DFT results

Formula & Space group & Theory & Result \\
\hline
orthorhombic MnZnSnO$_{4}$ & Pnma, no. 62 & PBE+U & volume of the conventional unit cell (Z = 4) 367.9 Å³; volume per atom 13.14 Å³ \\
tetragonal Y$_{2}$RhAg & P4/mmm, no. 123 & r²SCAN & unit-cell volume 87.52 Å³; number of atoms in the cell 4 \\
tetragonal MgMn$_{4}$Te$_{5}$ & I-4, no. 82 & r2SCAN+rVV10 & unit cell volume (Z = 2) 628.6 Å³; volume per atom 31.43 Å³ \\
Cs3TlV2O6F2 & C2 & r²SCAN & volume of the unit cell (Z = 2) 599.2 Å³ \\
CaSiSe3 & P-1 & r²SCAN & volume of the unit cell 299.4 Å³; number of atoms in the cell 10; volume per atom 29.94 Å³ \\
Na2InSbI6 & R3 & HSE06 & volume of the conventional unit cell (hexagonal axes, Z = 3) 1260 Å³; volume per atom 42.02 Å³ \\
distorted rutile molybdenum dioxide & - & PBE+D3 & unit-cell volume (12 atoms) 132.0 Å³ \\
monoclinic Y$_{6}$Zn$_{3}$SiGe$_{2}$ & C2/m, no. 12 & PET-OMat-S (machine-learned potential) & cell volume V (24 atoms) 536.4 Å³; volume per atom 22.35 Å³ \\